DFT results

| crystal | symmetry | functional | result |
|---|---|---|---|
| CuAsTe2 | Pnma | HSE06+D3 | cell volume V 401.6 Å³; number of atoms in the cell 16; volume per atom 25.10 Å³ |
| potassium gold phosphide K<sub>5</sub>AuP<sub>2</sub> | R-3m, #166 | DFT-r2SCAN | conventional cell volume (hexagonal axes) 720.2 Å³; number of formula units Z 3 |
| Hf4 Ni2 Pd1 Pt1 Si4 | Pm, #6 | DFT-HSE06 | unit cell volume 206.4 Å³; number of formula units Z 1; volume per atom 17.20 Å³ |
| sodium thallium bromide Na<sub>3</sub>Tl<sub>2</sub>Br<sub>5</sub> | C2/m, #12 | BEEF-vdW | unit-cell volume (Z = 2) 670.4 Å³; volume per atom 33.52 Å³ |
| zinc-blende CdS | F-43m | PW91 | unit cell volume (8 atoms) 208.5 Å³ |
| YAgSSe | R-3m | rMS-RPBEl | unit cell volume (hexagonal axes) 568.0 Å³; number of formula units Z 6; volume per atom 23.66 Å³ |
| lithium silver gallium sulfide LiAgGa<sub>2</sub>S<sub>4</sub> | I-42m, #121 | WC | unit cell volume (16 atoms) 327.9 Å³ |
| zincblende mercury selenide | F-43m, #216 | DFT-PBEsol | conventional cell volume 232.1 Å³; number of atoms in the cell 8 |
| Ir-Pt-Ni compound Ir<sub>2</sub>PtNi | Pmm2, #25 | MACE-MPA-0 (machine-learned potential) | unit cell volume 56.01 Å³; number of formula units Z 1; volume per atom 14.00 Å³ |
| scandium cadmium tin carbide Sc<sub>2</sub>Cd<sub>6</sub>SnC | R3m, #160 | DFT-PBEsol | unit cell volume (hexagonal axes, 30 atoms) 606.6 Å³; volume per atom 20.22 Å³ |
| InGaAl2O6 | Cm | DFT-PBEsol | conventional cell volume 219.0 Å³; number of formula units Z 2 |
| YB3O6 | P-1 | r²SCAN+rVV10 | unit cell volume 197.8 Å³; number of atoms in the cell 20 |
| Hg2 P4 Si1 Sn1 | Fmm2, #42 | DFT-PBEsol | unit-cell volume 732.6 Å³; number of atoms in the cell 32 |
| lead molybdate | P2<sub>1</sub>/c, #14 | r²SCAN+U | cell volume V (Z = 8) 671.0 Å³ |
| Ba-In compound BaIn<sub>4</sub> | C2/m, #12 | DFT-r2SCAN | volume of the conventional unit cell 597.0 Å³; number of atoms in the cell 20; volume per atom 29.85 Å³ |
| C1 Nb2 Si1 | R-3m, #166 | PET-MAD-S 1.6 (machine-learned potential) | conventional cell volume (hexagonal axes) 168.7 Å³; number of atoms in the cell 12; volume per atom 14.06 Å³ |
| InGaAlN3 | Imm2 | DFT-PBEsol | cell volume V 147.6 Å³; number of atoms in the cell 12 |
| MgMn4O8 | R-3m | SevenNet-l3i5 (machine-learned potential) | unit-cell volume (hexagonal axes, 39 atoms) 461.8 Å³ |
| Cd2 Hg1 S2 Te1 | Cm, #8 | DFT-HSE06 | unit cell volume 343.8 Å³; number of atoms in the cell 12 |
| Br6 Li2 Na1 P1 | R-3, #148 | r²SCAN+D3(BJ)-ATM | unit-cell volume (hexagonal axes) 762.7 Å³; number of atoms in the cell 30 |
| antifluorite lithium selenide | Fm-3m, #225 | DFT-PBE | cell volume (12 atoms) 217.0 Å³ |
| Ba-Pt-Be compound BaPt<sub>2</sub>Be<sub>2</sub> | I4/mmm, #139 | DFT-r2SCAN | volume of the unit cell (Z = 2) 194.7 Å³; volume per atom 19.47 Å³ |
| InAlTe3 | R3c | PET-OMAD-S (machine-learned potential) | cell volume V (hexagonal axes, Z = 6) 868.6 Å³ |
| Nb5W4Al | P4/mmm | DFT-r2SCAN | unit-cell volume 168.3 Å³; number of formula units Z 1 |